CeHf7O16 [P1]
functional: r²SCAN
remark: signs depend on the cell's orientation
piezoelectric coefficient d31: 0.9 pC/N
piezoelectric coefficient d32: -0.8 pC/N
piezoelectric coefficient d33: 1.0 pC/N
piezoelectric coefficient d34: -2.0 pC/N
piezoelectric coefficient d35: -1.2 pC/N
piezoelectric coefficient d36: 0.8 pC/N

ferrielectric CIPS
functional: r2SCAN+rVV10 and r2SCAN
remark: signs depend on the cell's orientation
piezoelectric coefficient d31: -0.5 pC/N
piezoelectric coefficient d32: -0.8 pC/N
piezoelectric coefficient d33: 9.3 pC/N
piezoelectric coefficient d35: 7.2 pC/N

MgGa2TeSe3 [P1]
functional: r2SCAN+rVV10 and r2SCAN
remark: signs depend on the cell's orientation
piezoelectric coefficient d21: -0.1 pC/N
piezoelectric coefficient d22: -0.1 pC/N
piezoelectric coefficient d23: 0.2 pC/N
piezoelectric coefficient d24: 0.2 pC/N
piezoelectric coefficient d25: 3.4 pC/N
piezoelectric coefficient d26: -0.9 pC/N

MnInAlF6 [P312]
functional: r2SCAN+U and HSE06
remark: signs depend on the cell's orientation
piezoelectric coefficient d14: 15.3 pC/N
piezoelectric coefficient d22: -17.9 pC/N

LiB6C [Amm2]
functional: r²SCAN
remark: signs depend on the cell's orientation
piezoelectric coefficient d15: 0.1 pC/N
piezoelectric coefficient d24: -1.9 pC/N
piezoelectric coefficient d31: 0.1 pC/N
piezoelectric coefficient d32: -0.6 pC/N
piezoelectric coefficient d33: 0.3 pC/N

Na(H3PO4)(HSO4) [P2_1]
functional: r2SCAN+rVV10 and r2SCAN
remark: signs depend on the cell's orientation
piezoelectric coefficient d14: -3.4 pC/N
piezoelectric coefficient d16: 10.2 pC/N
piezoelectric coefficient d21: 1.8 pC/N
piezoelectric coefficient d22: 14.3 pC/N
piezoelectric coefficient d23: -8.1 pC/N
piezoelectric coefficient d25: -2.2 pC/N

Nb3O5 [Cc]
functional: PBEsol+U
remark: signs depend on the cell's orientation
piezoelectric coefficient d31: -0.1 pC/N
piezoelectric coefficient d32: 1.8 pC/N
piezoelectric coefficient d33: 0.1 pC/N
piezoelectric coefficient d35: 4.8 pC/N

Gd3CuSiS7 [P6_3]
functional: r2SCAN and HSE06
remark: signs depend on the cell's orientation
piezoelectric coefficient d14: -1.9 pC/N
piezoelectric coefficient d15: -6.5 pC/N
piezoelectric coefficient d31: -9.1 pC/N
piezoelectric coefficient d33: 21.5 pC/N

AgMg2InSe4 [Cm]
functional: r2SCAN+rVV10 and r2SCAN
remark: signs depend on the cell's orientation
piezoelectric coefficient d11: 4.2 pC/N
piezoelectric coefficient d12: -3.8 pC/N
piezoelectric coefficient d13: 0.8 pC/N
piezoelectric coefficient d15: 18.0 pC/N
piezoelectric coefficient d24: -4.9 pC/N
piezoelectric coefficient d26: -8.3 pC/N

indium monotelluride (InTe) [P-6m2]
functional: r2SCAN+rVV10 and r2SCAN
remark: signs depend on the cell's orientation
piezoelectric coefficient d22: 0.2 pC/N

SrGaGeH [P3m1]
functional: r²SCAN
remark: signs depend on the cell's orientation
piezoelectric coefficient d15: 4.1 pC/N
piezoelectric coefficient d22: 1.1 pC/N
piezoelectric coefficient d31: -1.8 pC/N
piezoelectric coefficient d33: 1.3 pC/N

BiMg2InO6 [R3]
functional: r²SCAN
remark: signs depend on the cell's orientation
piezoelectric coefficient d11: -1.1 pC/N
piezoelectric coefficient d14: 0.3 pC/N
piezoelectric coefficient d15: -1.1 pC/N
piezoelectric coefficient d22: -0.9 pC/N
piezoelectric coefficient d31: 0.3 pC/N
piezoelectric coefficient d33: 3.2 pC/N